DFT-r2SCAN predicts that Cd2 Co1 O5 V1 (space group Cc) has a theoretical direct band gap of 0.73 eV.

HSE06+D3 predicts that Br1 Lu1 O1 (space group R-3m) has a theoretical direct band gap of 5.19 eV, a mass density of 7.81 g/cm³ and a decomposition energy (negative if stable) of -85 meV per atom.